First-principles data

crystal & symmetry & system & method & remark & result \\
\hline
ZrBiSe & #71 & - & MACE-MPA-0 (machine-learned potential) & - & volume 25.1 Å³ per atom \\
Na$_2$CuVF$_7$ & #62 & - & r2SCAN+U & - & nearest neighbours (Cu–F) 1.91 Å; nearest neighbours (V–F) 1.92 Å; nearest neighbours (Na–F) 2.21 Å \\
cubic MgAl$_2$O$_4$(110)/orthorhombic Sb$_2$Se$_3$(100) heterointerface & - & - & r2SCAN+rVV10 with HSE06 band edges & - & valence offset (film less substrate) -2.33 eV; conduction offset (film less substrate) 3.60 eV \\
BaMgO$_2$ & #63 & oxygen vacancy, Wyckoff position 4a (0, 0, 0) & r2SCAN with HSE06 band edges & further charges may be stable & unpaired electrons (charge +2) 0.00; unpaired electrons (charge +1) 1; unpaired electrons (charge 0) 0.00 \\
K2NaCuF6 & Fm-3m & - & r²SCAN & - & vibrational free energy (50 K) 44 meV/atom; vibrational free energy (100 K) 40 meV/atom; vibrational free energy (200 K) 25 meV/atom; vibrational free energy (298 K) 0.0 meV/atom; vibrational free energy (600 K) -117 meV/atom; vibrational free energy (1000 K) -330 meV/atom \\
ordered WSe$_{0.5}$S$_{1.5}$ & #187 & - & r2SCAN+rVV10 & - & specific heat at 300 K 0.239 J/(g K) \\
Tl$_8$NpS$_6$ & #148 & - & r2SCAN+rVV10 shifted to the HSE06 gap & - & refractive index at long wavelengths 2.97; electronic permittivity 8.84; refractive index at 589 nm 3.55; birefringence at long wavelengths 0.052; birefringence at 589 nm 0.160; onset of direct absorption at 1 per μm 1.96 eV \\
Sc$_5$SbTe$_4$ & #87 & sulfur replacing tellurium, 1 in every 12 substituted & LDA & - & density of states within about 0.4 eV of the Fermi level 0.655 states/eV per atom \\
Ni$_2$CuSb & #139 & - & r²SCAN & - & formation energy -0.06 eV per atom \\
FeNiP & #129 & - & r2SCAN with spin–orbit coupling & - & spin magnetisation 0.41 T \\
Mg$_8$Pd$_2$Au & #71 & - & r²SCAN & - & unscreened plasma energy of free electrons 5.81 eV; least unscreened plasma energy over polarisations 4.69 eV; lowest plasmon 11.46 eV; plasmonic quality −ε1/ε2 at 633 nm 1.3; sunlight absorbed by an opaque piece 23 %; daylight through a 10 nm film 31 % \\
PtPd$_3$ & #187 & - & optB88-vdW & - & density of states within about 0.2 eV of the Fermi level 2.276 states/eV per atom; mean Fermi velocity 2.395 10⁵ m/s \\
PuCe2N3 & Immm, No. 71 & - & r²SCAN & - & sizes of spin moments (with spin-orbit coupling, Ce) 0.49 μB; sizes of spin moments (with spin-orbit coupling, Pu) 4.05 μB \\
TaPd$_2$Cu & #139 & - & r²SCAN & - & mean Bader basin volume (Ta) 13.3 Å³; mean Bader basin volume (Pd) 16.3 Å³; mean Bader basin volume (Cu) 12.1 Å³ \\
Y$_6$MnSn$_2$S$_{14}$ & #143 & - & r²SCAN & - & rms displacement at 298 K (Y, c) 0.100 Å; rms displacement at 298 K (Y, perpendicular to c) 0.097 Å; rms displacement at 298 K (Mn, c) 0.119 Å; rms displacement at 298 K (Mn, perpendicular to c) 0.096 Å; rms displacement at 298 K (Sn, c) 0.076 Å; rms displacement at 298 K (Sn, perpendicular to c) 0.101 Å \\
La$_8$Ag$_2$Ga & #12 & - & r²SCAN & - & interband ε2 (3 eV) 9.0; interband ε2 (5 eV) 3.5 \\